Simulation summary

Ba2CuOsO6 in I4/mmm by r2SCAN+U → CIELAB lightness L* 55, a* (CIELAB colour) 1, colour coordinate b* -7, C*ab 7
VRu2Zn in Fm-3m by r²SCAN → CIELAB lightness L* 85, a* (CIELAB colour) 2, colour coordinate b* -4, C*ab 4
MoCr3 in Fm-3m by r²SCAN → CIELAB lightness L* 82, a* (CIELAB colour) -1, colour coordinate b* 0.00, C*ab 1
V3Ru in Fm-3m by r²SCAN → CIELAB lightness L* 83, a* (CIELAB colour) 0.00, colour coordinate b* 3, C*ab 3
YTiAsO in P4/nmm by r²SCAN → CIELAB lightness L* 59, a* (CIELAB colour) -1, colour coordinate b* -8, C*ab 8
PdAg3Au2 in P6/mmm by r²SCAN → CIELAB lightness L* 83, a* (CIELAB colour) -1, colour coordinate b* 5, C*ab 5
CaTaIr2Al in I-4m2 by r²SCAN → CIELAB lightness L* 72, a* (CIELAB colour) 2, colour coordinate b* -3, C*ab 4
Ni3Ir2B2 in C2/m by r²SCAN → CIELAB lightness L* 79, a* (CIELAB colour) 2, colour coordinate b* 7, C*ab 7
Heusler LuNi2Sn in Fm-3m by r²SCAN → CIELAB lightness L* 76, a* (CIELAB colour) 6, colour coordinate b* 12, C*ab 13
Ag2Au3Zn7 in P2/m by r²SCAN → CIELAB lightness L* 87, a* (CIELAB colour) 0.00, colour coordinate b* 1, C*ab 1
Zn3Ga in P21/m by r²SCAN → CIELAB lightness L* 90, a* (CIELAB colour) 1, colour coordinate b* -3, C*ab 3
Ca2Co2Ir3B4 in Fmmm by r²SCAN → CIELAB lightness L* 75, a* (CIELAB colour) 1, colour coordinate b* 2, C*ab 2
Ca4MgPd3 in I4/mcm by r²SCAN → CIELAB lightness L* 81, a* (CIELAB colour) 1, colour coordinate b* 12, C*ab 12
ScPtGe in P-62m by r²SCAN → CIELAB lightness L* 75, a* (CIELAB colour) 0.00, colour coordinate b* -4, C*ab 4
Pd8In2Al in Immm by r²SCAN → CIELAB lightness L* 82, a* (CIELAB colour) 1, colour coordinate b* 5, C*ab 5
LaZn3Ga in I4mm by r²SCAN → CIELAB lightness L* 79, a* (CIELAB colour) -1, colour coordinate b* 0.00, C*ab 1
NdAuSb in P63/mmc by r²SCAN → CIELAB lightness L* 78, a* (CIELAB colour) -5, colour coordinate b* 7, C*ab 8
Dy3Zn11 in Immm by r²SCAN → CIELAB lightness L* 80, a* (CIELAB colour) 4, colour coordinate b* -1, C*ab 4
V7W6 in R-3m by r²SCAN → CIELAB lightness L* 81, a* (CIELAB colour) -1, colour coordinate b* 0.00, C*ab 1
Au8Ga2Ge in C2/m by r²SCAN → CIELAB lightness L* 89, a* (CIELAB colour) -1, colour coordinate b* 4, C*ab 4
AgAuIn2 in Amm2 by r²SCAN → CIELAB lightness L* 92, a* (CIELAB colour) 0.00, colour coordinate b* 0.00, C*ab 0.00
SrHg3 in P63/mmc by r²SCAN → CIELAB lightness L* 77, a* (CIELAB colour) 5, colour coordinate b* -7, C*ab 9
YZrPd6 in P4/mmm by r²SCAN → CIELAB lightness L* 82, a* (CIELAB colour) -2, colour coordinate b* -1, C*ab 3
Tl3O4 in Fd-3m by r²SCAN → CIELAB lightness L* 42, a* (CIELAB colour) -6, colour coordinate b* -17, C*ab 18